{"formula": "CsF3Li2", "sg": "I4/mmm, #139", "xc": "PET-MAD-S 1.6 (machine-learned potential)", "unit-cell volume (Z = 2) [Å³]": 161.0}
{"formula": "BN", "sg": "F-43m, #216", "xc": "r²SCAN", "unit-cell volume (8 atoms) [Å³]": 47.04, "volume per atom [Å³]": 5.880}